Crystal; Symmetry; Functional; Net magnetic moment [μB/formula unit]
tin sesquioxide; R-3; optB86b-vdW; 0.00